First-principles data

At the PBEsol+SOC level, the (110) BaAg2SiSe2Te2 surface (Fmm2, no. 42) (slab thickness = 7.3 Å) shows a surface electron affinity of 3.6 eV.
According to r2SCAN, the (010) V2Ti2O7 surface (P-1, no. 2) (slab thickness = 5.0 Å) has a surface electron affinity of 4.2 eV.
According to HSE06, the (100) CsSbS2 surface (P21/c, no. 14) (Cs-terminated, with S beneath, from the bulk band edges) has a surface electron affinity of 1.9 eV.
At the r2SCAN+rVV10 level, the (010) BaWS4 surface (P21/c, no. 14) (S-terminated, with S and S beneath, from the bulk band edges) shows a surface electron affinity of 4.5 eV.
According to HSE06, the (0001) Hf2N2S surface (P-3m1, no. 164) (terminated by a half layer of S, with Hf beneath, from the bulk band edges) has a surface electron affinity of 5.0 eV.
According to HSE06, the (10-11) Bi2Si3O9 surface (P63/m, no. 176) (SiO-terminated, with O beneath, from the bulk band edges) has a surface electron affinity of 1.4 eV.
At the r2SCAN+rVV10 level, the (111) TiSnO3 surface (P21/m, no. 11) (terminated by Sn (out of SnO), with O, O, O (out of SnO) and Ti beneath, from the bulk band edges) shows a surface electron affinity of 3.1 eV.
At the HSE12 level, the (100) surface of Mg2MnSe3 (Imm2) (4.2 Å film) (remark: not the ground state) shows a surface electron affinity of 3.0 eV.
At the r2SCAN level, the (10-11) ilmenite-type MgGeO3 surface (R-3, no. 148) (slab thickness = 16.4 Å) shows a surface electron affinity of 2.9 eV.
According to TASK, an ultrathin sheet of In2SSeTe (Cm, no. 8) (layer count 2) (remark: doubtful) has a surface electron affinity of 4.9 eV.
According to HSE06, the (01-11) Sr3MnSi2O8 surface (P-3m1, no. 164) (terminated by a half layer of Sr, with O beneath, from the bulk band edges) has a surface electron affinity of -1.1 eV.
At the sX-LDA level, the (010) MgF2 surface (Pbcn, no. 60) (slab thickness = 11.1 Å) shows a surface electron affinity of 2.1 eV.
At the HSE06 level, the (110) Ag2InBSe4 surface (I-4, no. 82) (AgBSe2-terminated, with Se beneath, from the bulk band edges) shows a surface electron affinity of 4.6 eV.
According to HSE06, the (100) Zn2MnPd2O8 surface (C2/m, no. 12) (Zn-terminated, with 4 O beneath, from the bulk band edges) has a surface electron affinity of 5.2 eV.
At the r2SCAN level, the (101) Zn2SnSiP4 surface (I-4, no. 82) (Zn-terminated, with P beneath, from the bulk band edges) shows a surface electron affinity of 3.8 eV.